DFT results

* tetragonal Hg₂SeS (P-4m2, no. 115): r²SCAN+rVV10 cell volume V (4 atoms) 109.9 Å³, volume per atom 27.47 Å³
* orthorhombic Li₂MgSiSe₄ (Pmn2₁, no. 31): r²SCAN+rVV10 unit-cell volume (Z = 2) 372.3 Å³, volume per atom 23.27 Å³
* cubic In₂WO₄ (Fd-3m, no. 227): r2SCAN unit cell volume 1040 Å³, number of formula units Z 8
* rhombohedral ZrSn₂Te₆ (R-3, no. 148): rVV10 (remark: doubtful: it relaxed to a cell whose proportions differ from the given one's by over 8%) unit cell volume (hexagonal axes) 894.6 Å³, number of formula units Z 3
* tetragonal Rb₂NaInF₆ (I4/m, no. 87): revPBE0 (remark: doubtful) unit cell volume (Z = 2) 351.4 Å³, volume per atom 17.57 Å³
* rhombohedral RbCeZn₂Cl₈ (R-3, no. 148): r²SCAN+U cell volume V (hexagonal axes, 36 atoms) 1027 Å³
* orthorhombic FrNa₂ (Imma, no. 74): r2SCAN unit cell volume (12 atoms) 749.9 Å³
* orthorhombic Lu₆Hf₃N₁₀ (Cmc2₁, no. 36): r2SCAN cell volume V 975.1 Å³, number of formula units Z 4
* rhombohedral Ni₃Pb₂S₂ (R-3m, no. 166): SCAN unit cell volume (hexagonal axes, Z = 3) 368.8 Å³
* monoclinic Ag₂AuGaF₆ (C2/m, no. 12): HSE06 cell volume V 300.4 Å³, number of atoms in the cell 20, volume per atom 15.02 Å³
* triclinic Na₄Mg₃Sb₂O₁₀ (P-1, no. 2): r2SCAN unit cell volume (Z = 1) 221.7 Å³
* rhombohedral PbHgSSe (R3m, no. 160): PW91 cell volume (hexagonal axes, Z = 3) 387.9 Å³
* hexagonal LiHg (P-6m2, no. 187): PBE cell volume 41.18 Å³, number of atoms in the cell 2
* tetragonal In₂PAs (P-4m2, no. 115): PBE volume of the unit cell 112.0 Å³, number of atoms in the cell 4
* hexagonal Hf₄InGaC₂ (P-6m2, no. 187): PBEsol unit cell volume 132.6 Å³, number of formula units Z 1
* orthorhombic K₂SiO₃ (Cmcm, no. 63): r2SCAN unit cell volume (Z = 4) 396.2 Å³
* orthorhombic La₂RhSn₄ (Amm2, no. 38): r2SCAN conventional cell volume (14 atoms) 379.3 Å³
* tetragonal MnFe₃ (P4/mmm, no. 123): MACE-MPA-0 (machine-learned potential) unit cell volume (4 atoms) 45.85 Å³
* orthorhombic HfZr₆In (Amm2, no. 38): PET-OMat-S (machine-learned potential) cell volume V (48 atoms) 1100 Å³
* InGaSe2 (C2/c): HSE06 cell volume V 445.4 Å³, number of formula units Z 4
* monoclinic Ce₂AuP₂O (C2/m, no. 12): PBEsol volume of the unit cell 453.7 Å³, number of atoms in the cell 24
* tetragonal Ca₂PbSnO₆ (P4/mmm, no. 123): PBEsol unit cell volume (10 atoms) 139.0 Å³
* rhombohedral TiW₆ (R-3, no. 148): r2SCAN unit cell volume (hexagonal axes, 21 atoms) 334.3 Å³, volume per atom 15.92 Å³
* CdBe4SSe4 (I-4m2): r2SCAN unit cell volume 371.4 Å³, number of formula units Z 2